First-principles data

Sc2MgIr5B2 [P4/mbm] | DFT (r2SCAN) | ⟨ε2^inter⟩ (800–2500 nm): 15
VW7 [R-3m] | DFT (r2SCAN) | ⟨ε2^inter⟩ (800–2500 nm): 28
La2Pd2Bi [P4/mbm] | r²SCAN+rVV10 | ⟨ε2^inter⟩ (800–2500 nm): 28
MnFe2SnN [P4/mmm] | DFT (r2SCAN) | ⟨ε2^inter⟩ (800–2500 nm): 25
LaWC2 [Pnma] | DFT (r2SCAN) | ⟨ε2^inter⟩ (800–2500 nm): 23
Chevrel-phase ErMo6Se8 | DFT (r2SCAN) | ⟨ε2^inter⟩ (800–2500 nm): 3.8
Ba2RhAuN [P4/mmm] | r²SCAN+rVV10 | ⟨ε2^inter⟩ (800–2500 nm): 11
YPtAu2 [I4/mmm] | DFT (r2SCAN) | ⟨ε2^inter⟩ (800–2500 nm): 16
RhIrGa4 [I41/amd] | DFT (r2SCAN) | ⟨ε2^inter⟩ (800–2500 nm): 26
TiMoRe [Cmcm] | DFT (r2SCAN) | ⟨ε2^inter⟩ (800–2500 nm): 30
Sr2PdAu3Bi4 [P-4m2] | r²SCAN+rVV10 | ⟨ε2^inter⟩ (800–2500 nm): 30
Pd4PtZn5 [P4/mmm] | DFT (r2SCAN) | ⟨ε2^inter⟩ (800–2500 nm): 13
Y4Sb2AsSe [P2/m] | r²SCAN+rVV10 | ⟨ε2^inter⟩ (800–2500 nm): 2.4
Sc2Pt4Si3 [Cmce] | DFT (r2SCAN) | ⟨ε2^inter⟩ (800–2500 nm): 32
ScNiSb [P63/mmc] | DFT (r2SCAN) | ⟨ε2^inter⟩ (800–2500 nm): 24
Ti3Co2Sn3 [P-62m] | DFT (r2SCAN) | ⟨ε2^inter⟩ (800–2500 nm): 38
DyCuCd [P-62m] | DFT (r2SCAN) | ⟨ε2^inter⟩ (800–2500 nm): 35
Nb2V3Ga [R-3m] | DFT (r2SCAN) | ⟨ε2^inter⟩ (800–2500 nm): 54
Ti3C2N [Immm] | DFT (r2SCAN) | ⟨ε2^inter⟩ (800–2500 nm): 9.1
ScHfRuGa [P4mm] | DFT (r2SCAN) | ⟨ε2^inter⟩ (800–2500 nm): 25
Gd4C2Br3 [Pnma] | DFT (r2SCAN) | ⟨ε2^inter⟩ (800–2500 nm): 2.3
ScPtGaGe [Amm2] | DFT (r2SCAN) | ⟨ε2^inter⟩ (800–2500 nm): 29
Mg3AgAu5 [P63/mcm] | DFT (r2SCAN) | ⟨ε2^inter⟩ (800–2500 nm): 47
Cu3ZrSe4 [Amm2] | DFT (r2SCAN) | ⟨ε2^inter⟩ (800–2500 nm): 6.0
TiNi4Pt [P6/mmm] | DFT (r2SCAN) | ⟨ε2^inter⟩ (800–2500 nm): 56
Ti4MnCo5 [P4/mmm] | DFT (r2SCAN) | ⟨ε2^inter⟩ (800–2500 nm): 21
YPd4Au8 [I4/mmm] | DFT (r2SCAN) | ⟨ε2^inter⟩ (800–2500 nm): 36
Ag3Pt3Te8 [R-3m] | r²SCAN+rVV10 | ⟨ε2^inter⟩ (800–2500 nm): 19
BaSr2Au2 [P4/mbm] | DFT (r2SCAN) | ⟨ε2^inter⟩ (800–2500 nm): 35
LaRh2As [Cmcm] | DFT (r2SCAN) | ⟨ε2^inter⟩ (800–2500 nm): 30
Hg3CdH4 [Immm] | r²SCAN+rVV10 | ⟨ε2^inter⟩ (800–2500 nm): 13
BaIr2As2 [C2/c] | DFT (r2SCAN) | ⟨ε2^inter⟩ (800–2500 nm): 22